Computed values

We ran r²SCAN on Y8As3NSe4 in No. 166 and found that its unscreened Drude plasma energy is 3.45 eV, its smallest eigenvalue of the unscreened plasma frequency tensor is 3.13 eV, its lowest plasmon frequency is 16.42 eV, its solar energy absorption of an opaque layer is 60 %, its luminous transmittance T_lum for a 10 nm thin film is 73 % and its hyperbolic bandwidth is 0.00 eV.
When CaZr2Zn3 in No. 123 is calculated with r²SCAN, the unscreened Drude plasma energy is 2.76 eV, the smallest eigenvalue of the unscreened plasma frequency tensor is 1.87 eV, the lowest plasmon frequency is 13.84 eV, the solar energy absorption of an opaque layer is 46 %, the luminous transmittance T_lum for a 10 nm thin film is 23 % and the hyperbolic bandwidth is 0.00 eV.
We ran r²SCAN on NiAuAs4 in No. 14 and found that its unscreened Drude plasma energy is 4.18 eV, its smallest eigenvalue of the unscreened plasma frequency tensor is 4.07 eV, its lowest plasmon frequency is 19.40 eV, its solar energy absorption of an opaque layer is 41 %, its luminous transmittance T_lum for a 10 nm thin film is 13 % and its hyperbolic bandwidth is 0.00 eV.
When La3N2Se in P-3m1 is calculated with r²SCAN, the unscreened Drude plasma energy is 3.12 eV, the smallest eigenvalue of the unscreened plasma frequency tensor is 0.95 eV, the lowest plasmon frequency is 1.46 eV, the interband transition threshold is 0.62 eV, the optical transparency window width ΔE above the plasmon is 0.00 eV and the solar energy absorption of an opaque layer is 66 %.
We ran r²SCAN on BaAg6As2 in No. 123 and found that its unscreened Drude plasma energy is 4.38 eV, its smallest eigenvalue of the unscreened plasma frequency tensor is 3.88 eV, its lowest plasmon frequency is 9.36 eV, its plasmonic figure of merit −ε′/ε″ at 633 nm is 0.22 and its solar energy absorption of an opaque layer is 48 %.
We ran r²SCAN on Cu2TiSb in No. 123 and found that its unscreened Drude plasma energy is 4.32 eV, its smallest eigenvalue of the unscreened plasma frequency tensor is 3.63 eV, its lowest plasmon frequency is 15.83 eV, its solar energy absorption of an opaque layer is 49 %, its luminous transmittance T_lum for a 10 nm thin film is 29 % and its hyperbolic bandwidth is 0.00 eV.
We ran r²SCAN on Y6BiSe3S2 in No. 12 and found that its unscreened Drude plasma energy is 3.30 eV, its smallest eigenvalue of the unscreened plasma frequency tensor is 2.73 eV, its lowest plasmon frequency is 16.64 eV, its plasmonic figure of merit −ε′/ε″ at 633 nm is 0.55, its solar energy absorption of an opaque layer is 47 % and its luminous transmittance T_lum for a 10 nm thin film is 65 %.
When Nb12PtAu3 in No. 47 is calculated with r²SCAN, the unscreened Drude plasma energy is 2.80 eV, the smallest eigenvalue of the unscreened plasma frequency tensor is 2.63 eV, the lowest plasmon frequency is 13.81 eV, the plasmonic figure of merit −ε′/ε″ at 633 nm is 0.20, the solar energy absorption of an opaque layer is 32 % and the luminous transmittance T_lum for a 10 nm thin film is 13 %.
When Sc2Ag4In in No. 166 is calculated with r²SCAN, the unscreened Drude plasma energy is 4.48 eV, the smallest eigenvalue of the unscreened plasma frequency tensor is 4.22 eV, the lowest plasmon frequency is 10.45 eV, the plasmonic figure of merit −ε′/ε″ at 633 nm is 0.04, the solar energy absorption of an opaque layer is 43 % and the luminous transmittance T_lum for a 10 nm thin film is 30 %.
When Pd14ZnBi in P4/mmm is calculated with r²SCAN, the unscreened Drude plasma energy is 3.82 eV, the smallest eigenvalue of the unscreened plasma frequency tensor is 3.60 eV, the plasmonic figure of merit −ε′/ε″ at 633 nm is 0.67, the solar energy absorption of an opaque layer is 31 %, the luminous transmittance T_lum for a 10 nm thin film is 25 % and the hyperbolic bandwidth is 0.00 eV.
When Sr2TlN in No. 63 is calculated with r²SCAN+rVV10, the unscreened Drude plasma energy is 2.75 eV, the smallest eigenvalue of the unscreened plasma frequency tensor is 0.82 eV, the lowest plasmon frequency is 9.42 eV, the solar energy absorption of an opaque layer is 53 %, the luminous transmittance T_lum for a 10 nm thin film is 48 % and the hyperbolic bandwidth is 1.56 eV.
When YNiGa3Ge in No. 107 is calculated with r²SCAN, the unscreened Drude plasma energy is 4.50 eV, the smallest eigenvalue of the unscreened plasma frequency tensor is 2.96 eV, the lowest plasmon frequency is 15.14 eV, the solar energy absorption of an opaque layer is 37 %, the luminous transmittance T_lum for a 10 nm thin film is 15 % and the hyperbolic bandwidth is 0.00 eV.
When TiTaW4 in No. 65 is calculated with r²SCAN, the unscreened Drude plasma energy is 5.91 eV, the smallest eigenvalue of the unscreened plasma frequency tensor is 4.57 eV, the lowest plasmon frequency is 15.33 eV, the solar energy absorption of an opaque layer is 38 %, the luminous transmittance T_lum for a 10 nm thin film is 19 % and the hyperbolic bandwidth is 0.00 eV.
We ran r²SCAN on NbVFe4 in No. 216 and found that its unscreened Drude plasma energy is 3.13 eV, its lowest plasmon frequency is 9.75 eV, its plasmonic figure of merit −ε′/ε″ at 633 nm is 0.12, its solar energy absorption of an opaque layer is 38 %, its luminous transmittance T_lum for a 10 nm thin film is 17 % and its mean interband ε″ (800–2500 nm) is 50.
We ran r²SCAN on ErOs2Si2 in No. 139 and found that its unscreened Drude plasma energy is 4.80 eV, its smallest eigenvalue of the unscreened plasma frequency tensor is 4.45 eV, its lowest plasmon frequency is 21.25 eV, its plasmonic figure of merit −ε′/ε″ at 633 nm is 0.04, its solar energy absorption of an opaque layer is 47 % and its luminous transmittance T_lum for a 10 nm thin film is 46 %.
We ran r²SCAN on Y2Ni4GaSi3 in P-4m2 and found that its unscreened Drude plasma energy is 4.68 eV, its smallest eigenvalue of the unscreened plasma frequency tensor is 3.52 eV, its lowest plasmon frequency is 16.98 eV, its plasmonic figure of merit −ε′/ε″ at 633 nm is 0.14, its solar energy absorption of an opaque layer is 40 % and its luminous transmittance T_lum for a 10 nm thin film is 36 %.
We ran r²SCAN on Ni9CuAl2 in P4/mmm and found that its unscreened Drude plasma energy is 4.30 eV, its smallest eigenvalue of the unscreened plasma frequency tensor is 3.72 eV, its lowest plasmon frequency is 13.12 eV, its plasmonic figure of merit −ε′/ε″ at 633 nm is 0.47, its solar energy absorption of an opaque layer is 32 % and its luminous transmittance T_lum for a 10 nm thin film is 22 %.
We ran r²SCAN on Ca2Ni2Ga3 in No. 12 and found that its unscreened Drude plasma energy is 4.12 eV, its smallest eigenvalue of the unscreened plasma frequency tensor is 3.27 eV, its lowest plasmon frequency is 13.46 eV, its plasmonic figure of merit −ε′/ε″ at 633 nm is 0.03, its solar energy absorption of an opaque layer is 43 % and its luminous transmittance T_lum for a 10 nm thin film is 29 %.
When CaLaIn2 in No. 123 is calculated with r²SCAN, the unscreened Drude plasma energy is 4.09 eV, the smallest eigenvalue of the unscreened plasma frequency tensor is 3.77 eV, the lowest plasmon frequency is 10.16 eV, the plasmonic figure of merit −ε′/ε″ at 633 nm is 0.30, the solar energy absorption of an opaque layer is 39 % and the luminous transmittance T_lum for a 10 nm thin film is 22 %.
We ran r²SCAN on Ca3Pd2Ga7 in No. 166 and found that its unscreened Drude plasma energy is 5.01 eV, its smallest eigenvalue of the unscreened plasma frequency tensor is 4.62 eV, its lowest plasmon frequency is 13.04 eV, its plasmonic figure of merit −ε′/ε″ at 633 nm is 0.69, its solar energy absorption of an opaque layer is 31 % and its luminous transmittance T_lum for a 10 nm thin film is 31 %.
When SrCaPd4 in No. 216 is calculated with r²SCAN, the unscreened Drude plasma energy is 3.27 eV, the lowest plasmon frequency is 8.39 eV, the plasmonic figure of merit −ε′/ε″ at 633 nm is 0.30, the solar energy absorption of an opaque layer is 43 %, the luminous transmittance T_lum for a 10 nm thin film is 29 % and the mean interband ε″ (800–2500 nm) is 32.
When Fe3Al4 in No. 139 is calculated with r²SCAN, the unscreened Drude plasma energy is 3.60 eV, the smallest eigenvalue of the unscreened plasma frequency tensor is 3.34 eV, the lowest plasmon frequency is 19.37 eV, the solar energy absorption of an opaque layer is 50 %, the luminous transmittance T_lum for a 10 nm thin film is 21 % and the hyperbolic bandwidth is 0.00 eV.
We ran r²SCAN on Y2RuPd in P4/mmm and found that its unscreened Drude plasma energy is 4.84 eV, its smallest eigenvalue of the unscreened plasma frequency tensor is 4.76 eV, its lowest plasmon frequency is 11.25 eV, its solar energy absorption of an opaque layer is 41 %, its luminous transmittance T_lum for a 10 nm thin film is 31 % and its hyperbolic bandwidth is 0.00 eV.
We ran r²SCAN on TaNb5W4 in No. 123 and found that its unscreened Drude plasma energy is 7.25 eV, its smallest eigenvalue of the unscreened plasma frequency tensor is 6.31 eV, its lowest plasmon frequency is 14.39 eV, its plasmonic figure of merit −ε′/ε″ at 633 nm is 0.13, its solar energy absorption of an opaque layer is 33 % and its luminous transmittance T_lum for a 10 nm thin film is 21 %.